Simulation summary

crystal  symmetry  functional  result
Sr2SnGaSi  #6  r2SCAN  unit cell volume 138.9 Å³; number of formula units Z 1
Hf2Ta2NbCN4  #8  PBE  unit cell volume (Z = 2) 228.8 Å³
Sn2ZnO3  #12  r2SCAN  unit cell volume 389.4 Å³; number of formula units Z 4; volume per atom 16.22 Å³
Hf5S6Se4  #156  SevenNet-0+D3(BJ) (machine-learned potential)  unit cell volume 334.2 Å³; number of atoms in the cell 15
CdPtF6  #148  r2SCAN  unit cell volume (hexagonal axes) 331.0 Å³; number of formula units Z 3
RbFeGaF6  #149  PBEsol  unit cell volume 149.2 Å³; number of formula units Z 1
Li2Y6N7  #166  PBEsol  unit cell volume (hexagonal axes) 599.9 Å³; number of formula units Z 3
KCuNb2O6  #155  SevenNet-0 (machine-learned potential)  unit cell volume (hexagonal axes) 371.6 Å³; number of atoms in the cell 30; volume per atom 12.39 Å³
Ba3As2P4N8O6  #2  SevenNet-0 (machine-learned potential)  unit cell volume (23 atoms) 328.0 Å³
GaSiO2  #14  r2SCAN  unit cell volume 248.3 Å³; number of formula units Z 4; volume per atom 15.52 Å³
Nb4TaN5  #166  LDA  unit cell volume (hexagonal axes, 30 atoms) 310.5 Å³; volume per atom 10.35 Å³
Bi12GeO20  I23  PBE+D3  unit cell volume 1054 Å³; number of formula units Z 2; volume per atom 15.97 Å³